First-principles data

formula  symmetry  case  method  remark  mean lattice thermal conductivity at 300 K by the Boltzmann equation in HSE06 [W/(m K)]  lattice thermal conductivity in its worst direction at 300 K by the Boltzmann equation in HSE06 [W/(m K)]  ratio of the best direction's lattice thermal conductivity to the worst's at 300 K by the Boltzmann equation in HSE06
Ni2O3  C2/m  temperature: 300  Boltzmann equation in the hybrid HSE06  without scattering by spins  23.35  8.00  5.11